Computed values

Task: estimate the r2SCAN result for Th$_{2}$BeC$_{2}$ (space group I4/mmm, No. 139).
Answer: Im ε$_{inter}$ at ħω = 0.5 eV 23, Im ε$_{inter}$ at ħω = 0.75 eV 15, Im ε$_{inter}$ at ħω = 1 eV 7.5, Im ε$_{inter}$ at ħω = 1.25 eV 6.7, Im ε$_{inter}$ at ħω = 1.5 eV 9.1 and Im ε$_{inter}$ at ħω = 2 eV 9.0

Task: estimate the r2SCAN result for Cd$_{3}$PuO$_{6}$ (space group R-3, No. 148).
Answer: nearest-neighbour Pu–O distance 2.01 Å and nearest-neighbour Cd–O distance 2.18 Å

Task: estimate the r2SCAN result for Pt$_{6}$AgSn (space group P4/mmm, No. 123).
Answer: ρλ product along the least favorable axis 8.07 ×10⁻¹⁶ Ω m²

Task: estimate the r2SCAN result for B33 TiNi.
Answer: B$_{0}$ 168 GPa
As measured, TiNi (B2, Pm-3m) has a bulk modulus of 140 GPa.

Q: What does r2SCAN give for Ga$_{5}$P$_{3}$Te$_{2}$S (space group Pmm2, No. 25) (T = 600 K)?
A: The cubic anharmonic force as a percentage of the harmonic force at classical thermal displacements is 23, the percent of heat-carrying phonon scattering due to four-phonon processes is 18 and the 100 × κ$_{C}$/(κ$_{P}$ + κ$_{C}$) is 2.

Q: What does r2SCAN give for KBrO$_{3}$ (space group R3m, No. 160)?
A: The Pugh ratio (K/G) is 1.52, the v$_{l}$ is 3.58 km s⁻¹, the shear sound velocity is 2.12 km s⁻¹, the average sound velocity is 2.35 km s⁻¹, the Debye temperature T$_{D}$ is 272 K and the minimum phonon thermal conductivity is 0.66 W/m-K.

Q: What does r2SCAN give for SnAs$_{4}$Se$_{7}$ (space group P-3m1, No. 164)?
A: The calculated band-gap energy is 0.37 eV.

Task: estimate the r2SCAN+rVV10 result for Nb3SeIBr3Cl3 (space group P3m1).
Answer: nearest-neighbour Nb–Cl distance 2.42 Å, nearest-neighbour Nb–Se distance 2.52 Å, nearest-neighbour Nb–Br distance 2.69 Å and nearest-neighbour Nb–I distance 2.98 Å

Task: estimate the r2SCAN result for HfZrCoNi (space group F-43m, No. 216).
Answer: Ni 3d PDOS per atom integrated over occupied states 8.8 and centroid of the occupied Ni 3d PDOS (E$_{F}$ = 0) -2.33 eV

Q: What does r2SCAN give for Fe$_{4}$Co$_{5}$ (space group I4/mmm, No. 139)?
A: The total magnetic moment per atom is 2.32 μB/atom.

Task: estimate the r2SCAN result for RbLiF$_{2}$ (space group C2/c, No. 15).
Answer: average electron effective mass 0.56 m0

Q: What does r2SCAN give for MnMoS$_{4}$ (space group P-6m2, No. 187)?
A: The mean atomic spin moment of manganese including its induced spin density is 2.48 Bohr magnetons.

Q: What does vdW-DF3-opt2 give for Sb2OSe2 (space group C2/m)?
A: The calculated band-gap energy is 0.70 eV.

Task: estimate the PBEsol result for Sc2Co2MnRuGe4 (space group C222) (remark: not the ground state).
Answer: D(E) averaged from about 0.2 eV below to about 0.2 eV above E$_{F}$ 0.692 states/eV per atom, spin polarisation in the vicinity of the Fermi level -28.52 %, arithmetic mean of the Voigt and Reuss shear moduli 49.45 GPa, isotropic Young's modulus in the Voigt–Reuss–Hill (VRH) scheme 133.2 GPa, maximum atom-resolved spin moment 1.930 Bohr magnetons and Poisson's ratio (Voigt–Reuss–Hill average) 0.346

Q: What does DD-r2SCANH give for Sr2CdSe2F2 (space group P-4m2) (on the lattice of Ba2CdSe2F2)?
A: The calculated band-gap energy is 3.25 eV.

Q: What does r2SCAN give for BaAg$_{4}$Al$_{6}$ (space group P-6m2, No. 187)?
A: The ρλ product along the least favorable axis is 28.0 ×10⁻¹⁶ Ω m².